Sr2ThCu2S5 [C2/m] by SG4 => volume of the unit cell 427.7 Å³, number of formula units Z 2
MnFe<sub>2</sub>B<sub>4</sub> [Immm] by r2SCAN => volume of the unit cell 110.9 Å³, number of atoms in the cell 14
BaCaZr<sub>2</sub>O<sub>6</sub> [R3] by r2SCAN => volume of the unit cell (hexagonal axes) 423.6 Å³, number of formula units Z 3, volume per atom 14.12 Å³
Li<sub>2</sub>SiTeO<sub>6</sub> [R3] by vdW-DF3-opt1 => unit cell volume (hexagonal axes) 297.5 Å³, number of atoms in the cell 30
Rb<sub>2</sub>TlSbF<sub>6</sub> [R3] by r2SCAN => unit cell volume (hexagonal axes) 618.0 Å³, number of atoms in the cell 30
Ta<sub>2</sub>NbRu [P4/mmm] by r²SCAN+SOC => cell volume (4 atoms) 66.54 Å³
cerium monosilicide [Pnma] by PBEsol => unit cell volume (8 atoms) 178.1 Å³, volume per atom 22.26 Å³
CsTaS3 [Cmc21] by r2SCAN => conventional cell volume (20 atoms) 618.8 Å³, volume per atom 30.94 Å³
Sr<sub>3</sub>TiO<sub>5</sub> [I4/mcm] by LDA+U => conventional cell volume (Z = 4) 513.8 Å³
ZrPd<sub>2</sub>Al<sub>5</sub> [I4/mmm] by r2SCAN => unit cell volume 252.3 Å³, number of atoms in the cell 16
SnSi<sub>5</sub> [Cmc2<sub>1</sub>] by LDA => unit cell volume (Z = 4) 554.9 Å³, volume per atom 23.12 Å³
Ca2AsI [R-3m] by PET-MAD-S 1.6 (machine-learned potential) => cell volume V (hexagonal axes) 373.0 Å³, number of formula units Z 3
germanium carbide [P-6m2] by CHGNet 0.3.0 (machine-learned potential) => cell volume (Z = 4) 101.0 Å³
LiMnGa<sub>2</sub>O<sub>5</sub> [C2/m] by r²SCAN+U => conventional cell volume 359.6 Å³, number of atoms in the cell 36, volume per atom 9.990 Å³
antifluorite Li2Te [Fm-3m] by PBE => volume of the unit cell (12 atoms) 276.8 Å³
zirconium nitride [P6<sub>3</sub>/mmc] by RPBE => volume of the unit cell 48.91 Å³, number of formula units Z 2
Mn3CrO8 [P63mc] by r²SCAN+U => unit cell volume 243.1 Å³, number of formula units Z 2
CaSb [P6<sub>3</sub>/mmc] by PET-OMat-S (machine-learned potential) => volume of the unit cell (Z = 2) 131.7 Å³
La<sub>3</sub>Pt<sub>4</sub>Ge<sub>4</sub> [Imm2] by r2SCAN => volume of the conventional unit cell 478.5 Å³, number of formula units Z 2, volume per atom 21.75 Å³
Ca<sub>3</sub>Fe<sub>2</sub>Si<sub>3</sub>O<sub>12</sub> garnet by revPBE => conventional cell volume 1854 Å³, number of atoms in the cell 160
Cd<sub>2</sub>Ge<sub>2</sub>PAs<sub>3</sub> [C2] by PBEsol => volume of the conventional unit cell 387.3 Å³, number of formula units Z 2, volume per atom 24.21 Å³
Hf4GaP [P4/mcc] by r²SCAN+rVV10 => conventional cell volume 220.3 Å³, number of formula units Z 2
InYS<sub>2</sub> [Cmme] by PET-MAD-S 1.6 (machine-learned potential) => cell volume V (Z = 4) 366.4 Å³
YHf2N3 [P-3m1] by r2SCAN => conventional cell volume (6 atoms) 74.46 Å³
Pb<sub>2</sub>P<sub>2</sub>Te<sub>5</sub> [P-3m1] by LDA => unit cell volume 245.7 Å³, number of formula units Z 1
HfGe<sub>3</sub> [I4/mmm] by r2SCAN => cell volume V (Z = 2) 144.6 Å³
rock-salt sodium chloride by LDA => unit cell volume (8 atoms) 164.3 Å³, volume per atom 20.54 Å³
Ca<sub>2</sub>SnPbO<sub>6</sub> [Fm-3m] by MACE-MPA-0+D3(BJ) (machine-learned potential) => unit cell volume 566.2 Å³, number of atoms in the cell 40, volume per atom 14.15 Å³
In<sub>3</sub>Al<sub>3</sub>As<sub>4</sub>Bi<sub>2</sub> [Cm] by r2SCAN => unit cell volume 683.8 Å³, number of atoms in the cell 24, volume per atom 28.49 Å³
samarium oxide [P-3m1] by r2SCAN => cell volume (Z = 1) 73.40 Å³
Ti<sub>2</sub>Fe<sub>4</sub>InAs [R-3m] by MACE-MPA-0 (machine-learned potential) => cell volume (hexagonal axes) 314.0 Å³, number of atoms in the cell 24, volume per atom 13.08 Å³
Cs8Bi2Te [Immm] by r²SCAN+rVV10 => volume of the unit cell (Z = 2) 1130 Å³